Simulation summary

compound & space group & theory & result \\
\hline
FeNiScSi2 & I-4m2 & r2SCAN & number of 3d electrons per scandium atom in filled states 1.9; band center ε_3d − EF of occupied Sc states -2.21 eV; number of 3d electrons per iron atom in filled states 7.0; band center ε_3d − EF of occupied Fe states -1.97 eV; number of 3d electrons per nickel atom in filled states 8.9; band center ε_3d − EF of occupied Ni states -2.52 eV \\
Ba4O12SrTa3 & Im-3m & r2SCAN & asymmetry parameter η of the Ta EFG tensor 0.00; magnitude of e²qQ/h at the Ta site 5459 MHz; Ta NQR frequency ν_NQR (highest line) 1170 MHz \\